Calculated properties

rhombohedral RaIrF₆ (space group R-3m, No. 166) by DFT (r2SCAN) → nearest-neighbour bond length d(Ir–F) 1.95 Å, nearest-neighbour bond length d(Ra–F) 2.87 Å
monoclinic Cs₂AcPu₃O₁₂ (space group C2/m, No. 12) by r²SCAN+U → nearest-neighbour bond length d(Pu–O) 1.80 Å, nearest-neighbour bond length d(Ac–O) 2.65 Å, nearest-neighbour bond length d(Cs–O) 2.92 Å
trigonal Rb₃P₂Br₉ (space group P-3m1, No. 164) by r²SCAN+rVV10 → nearest-neighbour bond length d(P–Br) 2.41 Å, nearest-neighbour bond length d(Rb–Br) 3.59 Å
tetragonal Ce₂NiBi₄ (space group P-4m2, No. 115) by r²SCAN+rVV10 → nearest-neighbour bond length d(Ni–Bi) 2.60 Å, nearest-neighbour bond length d(Ce–Ni) 3.13 Å, shortest Bi–Bi distance 3.19 Å
triclinic C₁₃H₁₀ClFO₃S₂ (space group P-1, No. 2) by r²SCAN+rVV10 → nearest-neighbour bond length d(C–H) 1.08 Å, nearest-neighbour bond length d(C–O) 1.21 Å, nearest-neighbour bond length d(C–F) 1.34 Å, shortest C–C distance 1.37 Å, nearest-neighbour bond length d(C–Cl) 1.72 Å, nearest-neighbour bond length d(C–S) 1.72 Å
tetragonal LaNiN (space group P4₂/mmc, No. 131) by DFT (r2SCAN) → nearest-neighbour bond length d(Ni–N) 1.85 Å, nearest-neighbour bond length d(La–N) 2.59 Å
tetragonal Hg₂Cd₃SeS₄ (space group I-4m2, No. 119) by r²SCAN+rVV10 → nearest-neighbour bond length d(Cd–S) 2.54 Å, nearest-neighbour bond length d(Hg–S) 2.56 Å, nearest-neighbour bond length d(Hg–Se) 2.64 Å
Ag3S2 (space group Fdd2) by DFT (r2SCAN) → nearest-neighbour bond length d(Ag–S) 2.48 Å
orthorhombic ZrCo (space group Pnma, No. 62) by DFT (r2SCAN) → nearest-neighbour bond length d(Zr–Co) 2.54 Å
tetragonal Rh₆IrZn (space group P4/mmm, No. 123) by DFT (r2SCAN) → nearest-neighbour bond length d(Rh–Ir) 2.67 Å, shortest Rh–Rh distance 2.67 Å, nearest-neighbour bond length d(Rh–Zn) 2.69 Å
trigonal CaLaZn₂Ga₂ (space group P-3m1, No. 164) by DFT (r2SCAN) → nearest-neighbour bond length d(Zn–Ga) 2.58 Å, nearest-neighbour bond length d(Ca–Zn) 3.16 Å, nearest-neighbour bond length d(La–Ga) 3.24 Å
Ni2Al (space group Pnma) by DFT (r2SCAN) → nearest-neighbour bond length d(Ni–Al) 2.40 Å
monoclinic V₂Al₃ (space group C2/m, No. 12) by DFT (r2SCAN) → shortest V–V distance 2.52 Å, nearest-neighbour bond length d(V–Al) 2.57 Å
monoclinic Rb₃TlCe₂Se₆ (space group C2/m, No. 12) by r²SCAN+rVV10 → nearest-neighbour bond length d(Ce–Se) 2.88 Å, nearest-neighbour bond length d(Tl–Se) 3.19 Å, nearest-neighbour bond length d(Rb–Se) 3.28 Å
monoclinic Li₂BaGeSeS₃ (space group Cm, No. 8) by DFT (r2SCAN) → nearest-neighbour bond length d(Ge–S) 2.22 Å, nearest-neighbour bond length d(Ge–Se) 2.35 Å, nearest-neighbour bond length d(Li–S) 2.49 Å, nearest-neighbour bond length d(Ba–S) 3.21 Å
tetragonal Y₂Ni₃CuAs₄ (space group P-4m2, No. 115) by DFT (r2SCAN) → nearest-neighbour bond length d(Ni–As) 2.32 Å, nearest-neighbour bond length d(Cu–As) 2.43 Å, nearest-neighbour bond length d(Y–As) 3.12 Å
Tl3In3USe8 (space group R-3m) by r²SCAN+rVV10 → nearest-neighbour bond length d(In–Se) 2.75 Å, nearest-neighbour bond length d(U–Se) 2.86 Å, nearest-neighbour bond length d(Tl–Se) 3.24 Å
monoclinic TlCuF₂ (space group P2₁/m, No. 11) by r²SCAN+rVV10 → nearest-neighbour bond length d(Cu–F) 1.81 Å, nearest-neighbour bond length d(Tl–F) 2.51 Å
hexagonal Fe₃InGe₂ (space group P6/mmm, No. 191) by DFT (r2SCAN) → nearest-neighbour bond length d(Fe–Ge) 2.49 Å, nearest-neighbour bond length d(Fe–In) 2.60 Å
tetragonal PdCuAu₂ (space group P4/mmm, No. 123) by DFT (r2SCAN) → nearest-neighbour bond length d(Cu–Au) 2.79 Å, nearest-neighbour bond length d(Pd–Au) 2.79 Å
monoclinic AgGaAl (space group C2/m, No. 12) by DFT (r2SCAN) → nearest-neighbour bond length d(Ga–Al) 2.69 Å, nearest-neighbour bond length d(Ag–Ga) 2.70 Å
rhombohedral Y₃Cu₈Zn (space group R3m, No. 160) by DFT (r2SCAN) → shortest Cu–Cu distance 2.49 Å, nearest-neighbour bond length d(Cu–Zn) 2.83 Å, nearest-neighbour bond length d(Y–Cu) 2.85 Å
monoclinic CeY₃N₄ (space group P2/c, No. 13) by DFT (r2SCAN) → nearest-neighbour bond length d(Y–N) 2.45 Å, nearest-neighbour bond length d(Ce–N) 2.47 Å
CaPt2Si2 (space group I4/mmm) by DFT (r2SCAN) → nearest-neighbour bond length d(Pt–Si) 2.41 Å, nearest-neighbour bond length d(Ca–Pt) 3.28 Å